Simulation summary

Y3Mg8 in R-3m by DFT (r2SCAN) => rigidity modulus 27.8 GPa, Young's modulus E 68.4 GPa, Poisson's ratio σ 0.23, D_calc 2.79 g cm⁻³, bulk modulus (K) 42.1 GPa, universal anisotropy 1.3
ZnIr2S4 in Fd-3m by DFT (r2SCAN) => rigidity modulus 55.2 GPa, Young's modulus E 144 GPa, Poisson's ratio σ 0.30, D_calc 7.69 g cm⁻³, bulk modulus (K) 122 GPa, universal anisotropy 0.04
RbK2AgO2 in Pnnm by DFT (r2SCAN) => rigidity modulus 11.3 GPa, Young's modulus E 29.3 GPa, Poisson's ratio σ 0.30, D_calc 3.60 g cm⁻³, bulk modulus (K) 23.8 GPa, universal anisotropy 3.3
TlHg5Cl11 in C2/m by r2SCAN+rVV10 => rigidity modulus 8.6 GPa, Young's modulus E 22.4 GPa, Poisson's ratio σ 0.30, D_calc 5.85 g cm⁻³, bulk modulus (K) 18.3 GPa, universal anisotropy 0.35
Nb3AlB8 in P6/mmm by DFT (r2SCAN) => rigidity modulus 169 GPa, Young's modulus E 415 GPa, Poisson's ratio σ 0.23, D_calc 5.97 g cm⁻³, bulk modulus (K) 254 GPa, universal anisotropy 0.74
Sr2Ca6Ir in Fm-3m by DFT (r2SCAN) => rigidity modulus 10 GPa, Young's modulus E 24 GPa
Pa3Al in I4/mmm by DFT (r2SCAN) => rigidity modulus 56 GPa, Young's modulus E 142 GPa
Y2ZrFe9 in R-3m by DFT (r2SCAN) => rigidity modulus 54.8 GPa, Young's modulus E 142 GPa, Poisson's ratio σ 0.30, D_calc 7.00 g cm⁻³, bulk modulus (K) 116 GPa, universal anisotropy 0.09